r²SCAN+rVV10 predicts that intermetallic KCaBi (P-62m) has a V/N of 36.8 Å³ per atom. r²SCAN+rVV10 gives Rb<sub>2</sub>CdSnTe<sub>4</sub> (rubidium cadmium tin telluride) (I-42m) a formation enthalpy of -0.80 eV per atom.